DFT results

lanthanum tin bismuth telluride La$_{6}$Sn$_{2}$BiTe$_{3}$ in No. 12 | r²SCAN+rVV10 | conventional cell volume 841.4 Å³ | number of atoms in the cell 24
Fe-Ni compound FeNi$_{5}$ in No. 10 | hybrid DFT (HSE06) | conventional cell volume 67.73 Å³ | number of formula units Z 1
zirconium chromium silicide Zr$_{2}$Cr$_{3}$Si$_{5}$ in No. 15 | DFT (r2SCAN) | conventional cell volume 584.0 Å³ | number of atoms in the cell 40
Co-Pd compound CoPd in No. 164 | PET-OMat-S (machine-learned potential) | conventional cell volume 53.18 Å³ | number of atoms in the cell 4
TaIrCu4 in F-43m | DFT (LDA) | conventional cell volume 291.1 Å³ | number of formula units Z 4
potassium magnesium arsenide KMg$_{4}$As$_{3}$ in No. 166 | MS2 | conventional cell volume (hexagonal axes) 600.1 Å³ | number of formula units Z 3 | volume per atom 25.00 Å³
TaMo2Pt in P42/mmc | PET-MAD-S 1.6 (machine-learned potential) | conventional cell volume 128.0 Å³ | number of atoms in the cell 8
sodium zirconium technetium hydride NaZrTcH$_{6}$ in No. 166 | DFT (r2SCAN) | conventional cell volume (hexagonal axes) 493.6 Å³ | number of formula units Z 6